Simulation summary

CaMgPdGe2 (I-4m2, tetragonal) was studied in r2SCAN, where its energy above the convex hull equals 12 meV/atom, its crystal binding energy relative to isolated atoms equals 3.77 eV atom⁻¹, its D(E_F) equals 0.27 per eV per atom, its bare linear specific-heat coefficient γ_b equals 3.15 mJ/(mol K²) and its mass density equals 5.38 g/cm3. Within r2SCAN, HfZn2Al (P4/mmm, tetragonal) is found to have an energy above the convex hull of 0.0 meV/atom, a crystal binding energy relative to isolated atoms of 3.58 eV atom⁻¹, a D(E_F) of 0.27 per eV per atom, a bare linear specific-heat coefficient γ_b of 2.56 mJ/(mol K²), a mass density of 8.66 g/cm3 and a SOC-corrected formation energy of -0.357 eV atom⁻¹. Ca3Tl5 (Cmcm) was studied in r2SCAN, where its energy above the convex hull equals 1 meV/atom, its crystal binding energy relative to isolated atoms equals 2.49 eV atom⁻¹, its D(E_F) equals 0.40 per eV per atom, its bare linear specific-heat coefficient γ_b equals 7.52 mJ/(mol K²), its mass density equals 8.30 g/cm3 and its SOC-corrected formation energy equals -0.464 eV atom⁻¹. Sc6MnZn5 (Immm, orthorhombic) was studied in r2SCAN, where its energy above the convex hull equals 28 meV/atom, its crystal binding energy relative to isolated atoms equals 3.23 eV atom⁻¹, its D(E_F) equals 0.84 per eV per atom, its bare linear specific-heat coefficient γ_b equals 23.8 mJ/(mol K²) and its mass density equals 4.82 g/cm3. Nb2BS MAX phase was studied in r2SCAN, where its energy above the convex hull equals 0.0 meV/atom, its crystal binding energy relative to isolated atoms equals 6.52 eV atom⁻¹, its D(E_F) equals 0.32 per eV per atom, its bare linear specific-heat coefficient γ_b equals 3.04 mJ/(mol K²) and its mass density equals 6.68 g/cm3. Within r2SCAN, ScCo2P2 (P4/nmm) is found to have an energy above the convex hull of 71 meV/atom, a crystal binding energy relative to isolated atoms of 4.97 eV atom⁻¹, a D(E_F) of 0.45 per eV per atom, a bare linear specific-heat coefficient γ_b of 5.30 mJ/(mol K²) and a mass density of 5.85 g/cm3. Within r2SCAN, YPd2O4 (I41/a, tetragonal) is found to have an energy above the convex hull of 0.0 meV/atom, a crystal binding energy relative to isolated atoms of 5.19 eV atom⁻¹, a D(E_F) of 0.34 per eV per atom, a bare linear specific-heat coefficient γ_b of 5.67 mJ/(mol K²) and a mass density of 7.35 g/cm3. Ho2Pd2Pb (P4/mbm, tetragonal) was studied in r2SCAN (remark: 4f levels left out), where its energy above the convex hull equals 0.0 meV/atom, its D(E_F) equals 0.53 per eV per atom, its bare linear specific-heat coefficient γ_b equals 6.25 mJ/(mol K²), its mass density equals 11.37 g/cm3 and its SOC-corrected formation energy equals -0.922 eV atom⁻¹. Within r2SCAN, MnCo5Zn2 (I4/mmm, tetragonal) is found to have an energy above the convex hull of 67 meV/atom, a crystal binding energy relative to isolated atoms of 3.74 eV atom⁻¹, a D(E_F) of 0.44 per eV per atom, a bare linear specific-heat coefficient γ_b of 8.40 mJ/(mol K²) and a mass density of 8.55 g/cm3. Mn2Ni3Al (P-3m1, trigonal) was studied in r2SCAN, where its energy above the convex hull equals 11 meV/atom, its crystal binding energy relative to isolated atoms equals 4.42 eV atom⁻¹, its D(E_F) equals 0.72 per eV per atom, its bare linear specific-heat coefficient γ_b equals 10.14 mJ/(mol K²) and its mass density equals 7.14 g/cm3. AgIrBr2F4 (P-1) was studied in r2SCAN, where its energy above the convex hull equals 7 meV/atom, its crystal binding energy relative to isolated atoms equals 3.20 eV atom⁻¹, its D(E_F) equals 0.34 per eV per atom, its bare linear specific-heat coefficient γ_b equals 6.48 mJ/(mol K²), its mass density equals 6.12 g/cm3 and its SOC-corrected formation energy equals -1.191 eV atom⁻¹. La4Pd12As (Im-3m, cubic) was studied in r2SCAN, where its energy above the convex hull equals 0.0 meV/atom, its crystal binding energy relative to isolated atoms equals 4.84 eV atom⁻¹, its D(E_F) equals 0.21 per eV per atom, its bare linear specific-heat coefficient γ_b equals 8.5 mJ/(mol K²) and its mass density equals 9.92 g/cm3. Within r2SCAN, Ni3Zn7 (C2/m) is found to have an energy above the convex hull of 38 meV/atom, a crystal binding energy relative to isolated atoms of 2.60 eV atom⁻¹, a D(E_F) of 0.38 per eV per atom, a bare linear specific-heat coefficient γ_b of 8.9 mJ/(mol K²) and a mass density of 8.49 g/cm3. Within r2SCAN, LiCrAl6 (P4/mmm) is found to have an energy above the convex hull of 10 meV/atom, a crystal binding energy relative to isolated atoms of 3.47 eV atom⁻¹, a D(E_F) of 0.22 per eV per atom, a bare linear specific-heat coefficient γ_b of 4.16 mJ/(mol K²) and a mass density of 3.01 g/cm3. PrCoGe3 (I4mm, tetragonal) was studied in r2SCAN, where its energy above the convex hull equals 0.0 meV/atom, its D(E_F) equals 0.34 per eV per atom, its bare linear specific-heat coefficient γ_b equals 4.00 mJ/(mol K²) and its mass density equals 7.58 g/cm3. LaMnGa3 (Pm-3m, cubic) was studied in r2SCAN, where its energy above the convex hull equals 126 meV/atom, its crystal binding energy relative to isolated atoms equals 3.60 eV atom⁻¹, its D(E_F) equals 0.27 per eV per atom, its bare linear specific-heat coefficient γ_b equals 3.20 mJ/(mol K²) and its mass density equals 6.56 g/cm3. Y6GaTe3S2 (C2/m, monoclinic) was studied in r²SCAN+rVV10, where its energy above the convex hull equals 13 meV/atom, its crystal binding energy relative to isolated atoms equals 5.28 eV atom⁻¹, its D(E_F) equals 0.39 per eV per atom, its bare linear specific-heat coefficient γ_b equals 11.0 mJ/(mol K²), its mass density equals 5.65 g/cm3 and its SOC-corrected formation energy equals -1.716 eV atom⁻¹. ZrPd6Ga (P4/mmm, tetragonal) was studied in r2SCAN, where its energy above the convex hull equals 0.0 meV/atom, its crystal binding energy relative to isolated atoms equals 4.83 eV atom⁻¹, its D(E_F) equals 0.27 per eV per atom, its bare linear specific-heat coefficient γ_b equals 5.12 mJ/(mol K²) and its mass density equals 10.82 g/cm3. BaLa5Te8 (I-4, tetragonal) was studied in r²SCAN+rVV10, where its energy above the convex hull equals 5 meV/atom, its crystal binding energy relative to isolated atoms equals 5.01 eV atom⁻¹, its D(E_F) equals 0.63 per eV per atom, its bare linear specific-heat coefficient γ_b equals 20.9 mJ/(mol K²), its mass density equals 6.62 g/cm3 and its SOC-corrected formation energy equals -1.904 eV atom⁻¹. Within r²SCAN+U, orthorhombic PrMnO3 is found to have an energy above the convex hull of 0.0 meV/atom, a D(E_F) of 0.03 per eV per atom, a bare linear specific-heat coefficient γ_b of 0.40 mJ/(mol K²), a mass density of 6.63 g/cm3 and a total moment (4f moments not included) of 4 μB per formula unit. CrPdPt2 (P4/mmm) was studied in r2SCAN, where its energy above the convex hull equals 24 meV/atom, its crystal binding energy relative to isolated atoms equals 5.02 eV atom⁻¹, its D(E_F) equals 1.22 per eV per atom, its bare linear specific-heat coefficient γ_b equals 11.52 mJ/(mol K²), its mass density equals 15.35 g/cm3 and its SOC-corrected formation energy equals -0.279 eV atom⁻¹. Ba2Mg16In (R3m, rhombohedral) was studied in r2SCAN, where its energy above the convex hull equals 7 meV/atom, its crystal binding energy relative to isolated atoms equals 1.88 eV atom⁻¹, its D(E_F) equals 0.45 per eV per atom, its bare linear specific-heat coefficient γ_b equals 20.3 mJ/(mol K²) and its mass density equals 2.57 g/cm3. Within r2SCAN, NiPdAu (Cmcm, orthorhombic) is found to have an energy above the convex hull of 77 meV/atom, a crystal binding energy relative to isolated atoms of 4.06 eV atom⁻¹, a D(E_F) of 0.53 per eV per atom, a bare linear specific-heat coefficient γ_b of 3.78 mJ/(mol K²), a mass density of 13.71 g/cm3 and a SOC-corrected formation energy of 0.000 eV atom⁻¹. CaAu2Zn2Ga (P-3m1, trigonal) was studied in r2SCAN, where its energy above the convex hull equals 89 meV/atom, its crystal binding energy relative to isolated atoms equals 2.87 eV atom⁻¹, its D(E_F) equals 0.32 per eV per atom, its bare linear specific-heat coefficient γ_b equals 4.56 mJ/(mol K²), its mass density equals 9.21 g/cm3 and its SOC-corrected formation energy equals -0.432 eV atom⁻¹. Within r2SCAN, ScPtAu2 (P4mm, tetragonal) is found to have an energy above the convex hull of 68 meV/atom, a crystal binding energy relative to isolated atoms of 4.91 eV atom⁻¹, a D(E_F) of 0.26 per eV per atom, a bare linear specific-heat coefficient γ_b of 2.44 mJ/(mol K²), a mass density of 14.98 g/cm3 and a SOC-corrected formation energy of -0.763 eV atom⁻¹. Y2Fe5Co12 (R-3m) was studied in r2SCAN, where its energy above the convex hull equals 85 meV/atom, its crystal binding energy relative to isolated atoms equals 4.73 eV atom⁻¹, its D(E_F) equals 0.80 per eV per atom, its bare linear specific-heat coefficient γ_b equals 35.9 mJ/(mol K²) and its mass density equals 7.86 g/cm3. Within r2SCAN, TaNiAl (Amm2) is found to have an energy above the convex hull of 34 meV/atom, a crystal binding energy relative to isolated atoms of 5.86 eV atom⁻¹, a D(E_F) of 0.77 per eV per atom, a bare linear specific-heat coefficient γ_b of 5.43 mJ/(mol K²), a mass density of 10.61 g/cm3 and a SOC-corrected formation energy of -0.457 eV atom⁻¹. BaZn2GaSn (I4mm, tetragonal) was studied in r2SCAN, where its energy above the convex hull equals 26 meV/atom, its crystal binding energy relative to isolated atoms equals 2.65 eV atom⁻¹, its D(E_F) equals 0.33 per eV per atom, its bare linear specific-heat coefficient γ_b equals 3.85 mJ/(mol K²), its mass density equals 6.37 g/cm3 and its SOC-corrected formation energy equals -0.435 eV atom⁻¹. Within r²SCAN+rVV10, K8CaSe6 (I-42m, tetragonal) is found to have an energy above the convex hull of 26 meV/atom, a crystal binding energy relative to isolated atoms of 3.09 eV atom⁻¹, a D(E_F) of 0.28 per eV per atom, a bare linear specific-heat coefficient γ_b of 9.9 mJ/(mol K²) and a mass density of 3.07 g/cm3. UMoC2 (Pnma, orthorhombic) was studied in r2SCAN, where its energy above the convex hull equals 0.0 meV/atom, its crystal binding energy relative to isolated atoms equals 6.96 eV atom⁻¹, its D(E_F) equals 0.61 per eV per atom, its bare linear specific-heat coefficient γ_b equals 5.76 mJ/(mol K²), its mass density equals 11.72 g/cm3 and its SOC-corrected formation energy equals -0.422 eV atom⁻¹. Within r2SCAN, FeCo2Al3 (P4/mmm, tetragonal) is found to have an energy above the convex hull of 12 meV/atom, a crystal binding energy relative to isolated atoms of 4.58 eV atom⁻¹, a D(E_F) of 0.22 per eV per atom, a bare linear specific-heat coefficient γ_b of 3.06 mJ/(mol K²) and a mass density of 5.99 g/cm3. Within r2SCAN, BaPt2GeBi (P21/m) is found to have an energy above the convex hull of 24 meV/atom, a crystal binding energy relative to isolated atoms of 4.66 eV atom⁻¹, a D(E_F) of 0.34 per eV per atom, a bare linear specific-heat coefficient γ_b of 4.00 mJ/(mol K²), a mass density of 11.44 g/cm3 and a SOC-corrected formation energy of -0.699 eV atom⁻¹.